Simulation summary

Crystal  Symmetry  Method  Result
La2GaAl2  C2/m  r2SCAN  ρλ along the worst axis 33.8 ×10⁻¹⁶ Ω m²
CrRhO4  I41md  r2SCAN+U  ρλ along the worst axis 40.9 ×10⁻¹⁶ Ω m²; transport spin polarisation 100 %
Pt3Cu3In2  Pmmm  r2SCAN  ρλ along the worst axis 19.2 ×10⁻¹⁶ Ω m²
Mg₆Sn₃Bi  Cmc2₁  r2SCAN  ρλ along the worst axis 89.1 ×10⁻¹⁶ Ω m²
ScTa₂Ir₉  P4/mmm  r2SCAN  ρλ along the worst axis 12.4 ×10⁻¹⁶ Ω m²
LaMgCu2Zn2  P-3m1  r2SCAN  ρλ along the worst axis 23.4 ×10⁻¹⁶ Ω m²
Ca2Pd3Al4Si  P-4m2  r2SCAN  ρλ along the worst axis 37.0 ×10⁻¹⁶ Ω m²
Y₃CuAg  Cmcm  r2SCAN  ρλ along the worst axis 107 ×10⁻¹⁶ Ω m²
Y₂Sc₃Ru₂  C2/m  r2SCAN  ρλ along the worst axis 29.5 ×10⁻¹⁶ Ω m²
Sc₂CSb  R3̄m  r2SCAN  ρλ along the worst axis 116 ×10⁻¹⁶ Ω m²
Fe₆IrSi  P4/mmm  r2SCAN  ρλ along the worst axis 9.83 ×10⁻¹⁶ Ω m²; transport spin polarisation 56 %
DyAgSn  P63mc  r2SCAN  ρλ along the worst axis 138 ×10⁻¹⁶ Ω m²